crystal  method  energy relative to the starting structure [eV]
Si: the Si(001) surface with 1 C, 1 Si, 1 Sn and 2 H added, structure fd0b9c  Ours   (PBEsol)  -1.64